We ran r2SCAN on YZn₂Si₂ (I4/mmm) and found that its resistivity–mean free path product along the worst axis is 18.2 ×10⁻¹⁶ Ω m².
When Pd₂Cu₈AgAu₁₃ (P4mm) is calculated with r2SCAN, the calculated density is 15.33 g/cc, the energy relative to competing phases is 4 meV atom⁻¹, the cohesive energy is 3.69 eV/atom and the density of states at the Fermi energy is 0.25 per eV per atom.